DFT results

[r²SCAN+rVV10] Sr3BiN (space group P63/mmc, #194): average electron effective mass = 0.12 mₑ
[vdW-DF-cx] Au2CdSiSeTe3 (space group P1, #1): average electron effective mass = 0.31 mₑ
[DFT-HSE06] CdLi2SiTe4 (space group I-42m, #121): average electron effective mass = 0.25 mₑ
[r²SCAN+U] MgMo2O4 (space group Fd-3m, #227): average electron effective mass = 0.56 mₑ
[DFT-r2SCAN] neodymium(III) hydroxide (Nd(OH)3) (space group P63/m, #176): average electron effective mass = 0.61 mₑ
[r²SCAN+U] Ca3Ni2V3O12 (space group I-42d, #122): average electron effective mass = 14.00 mₑ
[DFT-r2SCAN] Ba2ZnV2O8 (space group P21/c, #14): average electron effective mass = 5.10 mₑ
[r²SCAN+D3(BJ)] C6H10S2 (space group P21/c, #14), (001) plane strained biaxially by +0.75% (remark: doubtful): average electron effective mass = 0.86 mₑ
[DFT-HSE06] SrZrP2O8 (space group C2/m, #12) (remark: doubtful): average electron effective mass = 1.81 mₑ
[DFT-HSE06] wurtzite boron phosphide: average electron effective mass = 0.33 mₑ [lab value: BP (zincblende, F-43m): electron mass = 0.67 m_e (300 K)]
[N12] Ge4SnSTe2Se2 (space group C2/m, #12) (remark: doubtful: the gap is so narrow that the bands may be inverted): average electron effective mass = 0.14 mₑ
[revTPSS] Mg2ZrTiO6 (space group P4/mmm, #123): average electron effective mass = 0.27 mₑ
[r²SCAN+D3(BJ)-ATM] CCl3F3Si (space group C2/m, #12), +1.6% [100] uniaxial strain (remark: doubtful): average electron effective mass = 2.15 mₑ
[r²SCAN+rVV10] C12H16K2MgN12O16 (space group C2/m): average electron effective mass = 3.30 mₑ
[rVV10] C32H26P2O4 (space group P-1): average electron effective mass = 2.04 mₑ
[r²SCAN+U] Tl2CdVF6 (space group Fm-3m, #225): average electron effective mass = 0.50 mₑ
[r²SCAN+rVV10] C11H8BrN3O (space group P-1, #2): average electron effective mass = 6.10 mₑ
[HSE06 with spin-orbit coupling where it matters, over all directions] Ag2CdGeTe3Se (space group Cm, #8): average electron effective mass = 0.11 mₑ
[r²SCAN+rVV10] Rb2Hg2PdCl8 (space group C2/m): average electron effective mass = 2.60 mₑ
[v2-sregTM] ScCu2GaO4 (space group P-3m1, #164): average electron effective mass = 0.49 mₑ
[GLLB-SC] BeSe (space group P-3m1), on the lattice of BeS: average electron effective mass = 0.49 mₑ
[rev-vdW-DF2] WMoSe2Te2 (space group C2/m, #12) (remark: doubtful): average electron effective mass = 0.56 mₑ
[r²SCAN+rVV10] Ba5PtAs2O (space group Cmc21, #36): average electron effective mass = 1.10 mₑ
[r²SCAN+rVV10] K4Na2SbAs (space group P-6m2, #187): average electron effective mass = 0.17 mₑ